Calculated properties

Q: What does r2SCAN+rVV10 give for the (001) surface plane of orthorhombic disilver chromate (NSP calculation)?
A: The valence band maximum below the vacuum level is 6.3 eV.

Task: estimate the HSE06 result for B on Si's site next to interstitial F in alpha-quartz SiO2 [P3221] (remark: B_Si–F_i(0) can rearrange into a lower defect; B_Si–F_i can rearrange into a lower defect; F_i(+1) can rearrange into a lower defect; F_i can rearrange into a lower defect).
Answer: pairing energy (positive means attraction) for EF at the VBM 1.47 eV

Q: What does r2SCAN give for tetragonal yttrium oxide fluoride (remark: elastically unstable)?
A: The elastic constant C11 is 167 GPa, the elastic constant C12 is 18.1 GPa, the elastic constant C13 is 83.0 GPa, the elastic constant C33 is 197 GPa, the elastic constant C44 is -32.4 GPa and the elastic constant C66 is 62.0 GPa.

Q: What does r2SCAN give for orthorhombic Sc₆Ni₅Pd [Cmmm]?
A: The enthalpy of formation is -0.5 eV per atom.

Q: What does r2SCAN give for hexagonal Co₅Al [P6̄2m]?
A: The enthalpy of formation is -0.1 eV per atom.

Q: What does r2SCAN+rVV10 give for orthorhombic La₇SbAs₅ [Cmcm]?
A: The La 5d orbital occupancy per atom is 2.0, the La 4f orbital occupancy per atom is 0.1, the mean energy of the filled lanthanum 4f states measured from the Fermi level is -2.06 eV, the Sb 5s orbital occupancy per atom is 1.5, the mean energy of the filled antimony 5s states measured from the Fermi level is -9.28 eV and the Sb 5p orbital occupancy per atom is 3.8.

Task: estimate the r2SCAN+U result for Fe3Cr2P6TeO24 [R3].
Answer: enthalpy of formation -2.1 eV per atom

Task: estimate the r2SCAN result for monoclinic copper divanadate [C2/c].
Answer: energy separation to the next valence band of the same spin 0.14 eV

Q: What does r2SCAN+rVV10 give for tetragonal Rb₂OsBr₅Cl [I4mm]?
A: The Rb 4p orbital occupancy per atom is 6.0, the normalized first moment of the occupied Rb 4p projected density of states about the VBM is -10.42 eV, the Os 5d orbital occupancy per atom is 6.2, the normalized first moment of the occupied Os 5d projected density of states about the VBM is -3.42 eV, the Br 4p orbital occupancy per atom is 5.4 and the normalized first moment of the occupied Br 4p projected density of states about the VBM is -2.80 eV.

Task: estimate the PBEsol result for the (110) surface plane of tetragonal NbIr₄Al₅ [P4/mmm] (thickness t = 6.3 Å).
Answer: γ_surf 2.2 J/m²

Q: What does r2SCAN+rVV10 with HSE06 band edges give for cubic PrH₂(111) on top of rhombohedral KPrTe₂(101̄1), lattice match 4 (remark: this method failed a lab check: a barrier's change between two metals on one substrate; 4f levels left out)?
A: The electron barrier height is 0.0394 eV and the hole barrier height is 1.56 eV.

Task: estimate the MACE-MPA-0 (machine-learned potential) result for cubic La₂ZnSi [Fm3̄m].
Answer: speed of sound (longitudinal, polycrystalline) 3.476 km/s, polycrystalline transverse sound velocity 1.566 km/s and θD from elastic constants 178.3 K